DFT results

Calculations on intermetallic Sr₃GaAlSn₂ (Imm2) with r2SCAN yield a visible light transmittance of a 10 nm film of 25 %, a width of the photon-energy range with hyperbolic dispersion of 0.46 eV and a mean interband ε″ (800–2500 nm) of 7.9.
Calculations on Sc₄PS₃ (Cmmm) with r2SCAN yield a visible light transmittance of a 10 nm film of 79 %, a width of the photon-energy range with hyperbolic dispersion of 0.00 eV and a mean interband ε″ (800–2500 nm) of 12.
Calculations on Sr3In2GeSi (Imm2) with r2SCAN yield a visible light transmittance of a 10 nm film of 27 %, a width of the photon-energy range with hyperbolic dispersion of 0.31 eV and a mean interband ε″ (800–2500 nm) of 9.8.
With r2SCAN, we obtain for SrAuGe (strontium gold germanide) (P6₃/mmc) a visible light transmittance of a 10 nm film of 36 %, a width of the photon-energy range with hyperbolic dispersion of 0.24 eV and a mean interband ε″ (800–2500 nm) of 9.6.
With r2SCAN, we obtain for intermetallic Ca₄Ir (I4₁/amd) a visible light transmittance of a 10 nm film of 50 %, a width of the photon-energy range with hyperbolic dispersion of 0.00 eV and a mean interband ε″ (800–2500 nm) of 32.
With r2SCAN, we obtain for CoP₂ (cobalt phosphide) (Pnnm) a visible light transmittance of a 10 nm film of 30 %, a width of the photon-energy range with hyperbolic dispersion of 0.38 eV and a mean interband ε″ (800–2500 nm) of 1.4.
With r2SCAN, we obtain for Hf₃Zr₄TiN₈ (hafnium zirconium titanium nitride) (R3̄m) a visible light transmittance of a 10 nm film of 61 %, a width of the photon-energy range with hyperbolic dispersion of 0.00 eV and a mean interband ε″ (800–2500 nm) of 13.
Calculations on Ba3Bi2ScO9 (P-3m1) with r2SCAN yield a visible light transmittance of a 10 nm film of 78 %, a width of the photon-energy range with hyperbolic dispersion of 0.49 eV and a mean interband ε″ (800–2500 nm) of 0.30.
With r2SCAN, we obtain for intermetallic BaAu (Fm3̄m) a visible light transmittance of a 10 nm film of 75 % and a mean interband ε″ (800–2500 nm) of 14.
With r2SCAN, we obtain for Sc₂ZrNbN₄ (scandium zirconium niobium nitride) (P2/m) a visible light transmittance of a 10 nm film of 65 %, a width of the photon-energy range with hyperbolic dispersion of 0.08 eV and a mean interband ε″ (800–2500 nm) of 15.